When PbCd4Te5 (R3m) is calculated with DFT (PBEsol), the volume is 36.3 Å³/atom.
When LaCu3S3 (P-31m, No. 162) is calculated with DFT (r2SCAN), the highest polar longitudinal frequency is 303 cm-1.
We ran r2SCAN+rVV10 on Ca2MgBi2 (Cmc2_1, No. 36) and found that its energy above hull is 0.0 meV/atom, its cohesive energy is 3.17 eV/atom, its density is 5.60 g/cm³ and its formation energy with spin-orbit coupling is -0.873 eV/atom.
We ran DFT (r2SCAN) on a (110) slab of CaCuGe2 (Cmcm, No. 63) and found that its surface energy is 0.78 J/m2.
We ran r2SCAN+rVV10 on Cs4KH3F2 (Immm, No. 71) and found that its energy above hull is 31 meV/atom, its cohesive energy is 2.61 eV/atom and its density is 3.82 g/cm³.
We ran DFT (r2SCAN) on a (100) slab of Sc3Ni4Ge4 (Immm, No. 71) (terminated by Sc3Ni4Ge4 over Sc3Ni4Ge4) and found that its tensile surface stress averaged over directions is 1.8 N/m.
We ran DFT (PBEsol) on the (010) surface of Mg2GeSiO6 (P21/c) (10.1 Å film) and found that its theoretical smallest direct gap is 2.818 eV.
We ran DFT (r2SCAN) on Sc5CoRu4 (P4/mmm, No. 123) and found that its elastic constant (C11) is 254 GPa, its elastic constant (C12) is 80.3 GPa, its elastic constant (C13) is 82.5 GPa, its elastic constant (C33) is 249 GPa, its elastic constant (C44) is 44.5 GPa and its elastic constant (C66) is 49.4 GPa.